{"compound": "La4As3F", "space_group": "Cmmm, no. 65", "method": "r²SCAN+rVV10", "energy above the convex hull [meV per atom]": 92, "cohesive energy [eV per atom]": 5.42, "N(EF) [per eV per atom]": 0.41, "bare electronic specific heat coefficient γ [mJ/(mol K²)]": 7.76, "D_calc [g/cm³]": 6.14}
{"compound": "RuCo4Hf", "space_group": "F-43m, no. 216", "method": "DFT (r2SCAN)", "energy above the convex hull [meV per atom]": 102, "cohesive energy [eV per atom]": 5.45, "N(EF) [per eV per atom]": 0.98, "bare electronic specific heat coefficient γ [mJ/(mol K²)]": 13.80, "D_calc [g/cm³]": 11.16, "formation energy per atom including spin-orbit coupling [eV per atom]": -0.189}